First-principles data

Within DFT-r2SCAN, Ga3Y3Ge [Imm2] is found to have a ΔE_hull of 54 meV/atom, a cohesion energy of 4.33 eV per atom, an electronic density of states at the Fermi level N(E_F) of 0.45 per eV per atom, a bare electronic specific heat coefficient γ of 7.42 mJ/(mol K²) and a volumetric mass density of 5.80 g/cm3.
Within DFT-PBEsol, Rb4HCl3 [Pm-3m] is found to have an average ε_∞ of 2.500, a coefficient of linear expansion at 300 K averaged over the three principal axes of 42.32 ×10⁻⁶ K⁻¹, an overall Grueneisen parameter (T = 300 K) of 1.719, an isobaric heat capacity at 300 K of 202.56 J/(mol K), an entropy (298.15 K) of 361.92 J/(mol K) and a static refractive index n(0) averaged over directions of 1.581.
Co2Y7S2 [Imm2] was studied in DFT-r2SCAN, where its ΔE_hull equals 68 meV/atom, its cohesion energy equals 4.83 eV per atom, its electronic density of states at the Fermi level N(E_F) equals 0.58 per eV per atom, its bare electronic specific heat coefficient γ equals 15.1 mJ/(mol K²) and its volumetric mass density equals 5.08 g/cm3.
Within PBEsol+DMFT, CoCa3C4 [C2/m] (-0.5% biaxial strain parallel to (100)) is found to have a Sommerfeld coefficient γ of 17.840 mJ/(mol K²).
In the lab, GeS2 (phase not stated) shows a heat capacity of 15.702 cal/(mol K) (298 K). GeS2 [Ibam] was studied in r2SCAN+rVV10, harmonic, at constant volume, where its isochoric heat capacity at 298 K from r2SCAN harmonic lattice dynamics equals 65.4 J/(mol K).
V2Mo7 [P-3m1] was studied in DFT-r2SCAN, where its ΔE_hull equals 0.0 meV/atom, its cohesion energy equals 5.52 eV per atom, its electronic density of states at the Fermi level N(E_F) equals 0.51 per eV per atom, its bare electronic specific heat coefficient γ equals 10.80 mJ/(mol K²) and its volumetric mass density equals 9.47 g/cm3.
Within DFT-r2SCAN, NbHfSr2O6 [C2/m] is found to have a ΔE_hull of 43 meV/atom, a cohesion energy of 6.67 eV per atom, an electronic density of states at the Fermi level N(E_F) of 0.27 per eV per atom, a bare electronic specific heat coefficient γ of 6.4 mJ/(mol K²), a volumetric mass density of 6.72 g/cm3 and a formation energy per atom including spin-orbit coupling of -3.330 eV per atom.
Within PBEsol+DMFT, CoTiY2Si2 [P-4m2] is found to have a Sommerfeld coefficient γ of 29.820 mJ/(mol K²).
Y3C4 [P4/mnc] was studied in DFT-r2SCAN, where its isochoric heat capacity C_V at T = 50 K equals 21.7 J/(mol K), its isochoric heat capacity C_V at T = 100 K equals 62.3 J/(mol K), its isochoric heat capacity C_V at T = 200 K equals 110.6 J/(mol K), its isochoric heat capacity C_V at T = 298 K equals 133.7 J/(mol K), its isochoric heat capacity C_V at T = 600 K equals 158.2 J/(mol K) and its isochoric heat capacity C_V at T = 1000 K equals 167.3 J/(mol K).
Al3La6S14 [P3] was studied in DFT-r2SCAN, where its ΔE_hull equals 42 meV/atom, its cohesion energy equals 5.35 eV per atom, its electronic density of states at the Fermi level N(E_F) equals 0.39 per eV per atom, its bare electronic specific heat coefficient γ equals 21.2 mJ/(mol K²) and its volumetric mass density equals 4.19 g/cm3.
Within DFT-r2SCAN, Ga3Pd2Y [P6/mmm] is found to have a ΔE_hull of 7 meV/atom, a cohesion energy of 4.26 eV per atom, an electronic density of states at the Fermi level N(E_F) of 0.32 per eV per atom, a bare electronic specific heat coefficient γ of 4.56 mJ/(mol K²) and a volumetric mass density of 8.19 g/cm3.
Within DFT-r2SCAN, MoHfAs4 [Cm] is found to have a ΔE_hull of 33 meV/atom, a cohesion energy of 4.43 eV per atom, an electronic density of states at the Fermi level N(E_F) of 0.02 per eV per atom, a bare electronic specific heat coefficient γ of 0.30 mJ/(mol K²), a volumetric mass density of 8.66 g/cm3 and a formation energy per atom including spin-orbit coupling of -0.522 eV per atom.